Simulation summary

According to RPBE, the (010) orthorhombic CaTi2N3 surface (Immm) has a ΔE_C (RPBE) of 2.60 eV.
According to RPBE, the (010) monoclinic K3GeTe3 surface (C2/m) (remark: relaxed again to a volume 11% larger than its try's) has a ΔE_C (RPBE) of 5.02 eV.